{"compound": "B2HfO6Pb", "space_group": "No. 148", "method": "LAK", "cell volume (hexagonal axes) [Å³]": 372.6, "number of formula units Z": 3, "volume per atom [Å³]": 12.42}
{"compound": "CdSeZr3", "space_group": "No. 63", "method": "r²SCAN+D3(BJ)-ATM", "cell volume [Å³]": 441.5, "number of atoms in the cell": 20}
{"compound": "GdIr2", "space_group": "No. 227", "method": "vdW-DF3-opt2", "cell volume [Å³]": 432.0, "number of formula units Z": 8}
{"compound": "GeTa2", "space_group": "No. 140", "method": "r²SCAN+rVV10", "cell volume [Å³]": 199.2, "number of atoms in the cell": 12}
{"compound": "SiSn", "space_group": "No. 8", "method": "PET-OMat-S (machine-learned potential)", "cell volume (12 atoms) [Å³]": 330.3}
{"compound": "MgSSnTe", "space_group": "No. 38", "method": "MS-B86bl", "cell volume (Z = 2) [Å³]": 215.0}
{"compound": "C8Si7Sn", "space_group": "No. 156", "method": "MACE-MPA-0 (machine-learned potential)", "cell volume [Å³]": 179.8, "number of formula units Z": 1}
{"compound": "GaNbNi4", "space_group": "No. 12", "method": "r2SCAN", "cell volume [Å³]": 146.1, "number of formula units Z": 2, "volume per atom [Å³]": 12.17}
{"compound": "Mg5Au2", "space_group": "P63/mmc", "method": "r2SCAN", "cell volume [Å³]": 554.1, "number of formula units Z": 4}
{"compound": "CN2TiW2", "space_group": "No. 187", "method": "PET-MAD-S 1.6 (machine-learned potential)", "cell volume [Å³]": 60.66, "number of formula units Z": 1, "volume per atom [Å³]": 10.11}
{"compound": "Si4TaTi2Zr", "space_group": "No. 47", "method": "PBE", "cell volume (8 atoms) [Å³]": 127.8}
{"compound": "CaHgZrF6", "space_group": "F-43m", "method": "r2SCAN", "cell volume (36 atoms) [Å³]": 657.0}
{"compound": "As4CdMgSi2", "space_group": "No. 82", "method": "LDA", "cell volume (16 atoms) [Å³]": 372.0, "volume per atom [Å³]": 23.25}
{"compound": "BiO2ScTe", "space_group": "No. 107", "method": "PBE", "cell volume (Z = 2) [Å³]": 186.7}
{"compound": "AlF6Lu", "space_group": "No. 225", "method": "PBEsol+D3(BJ)", "cell volume (Z = 4) [Å³]": 487.4, "volume per atom [Å³]": 15.23}
{"compound": "Li2PbSnS2Se2", "space_group": "C2", "method": "HSE06", "cell volume [Å³]": 386.6, "number of formula units Z": 2}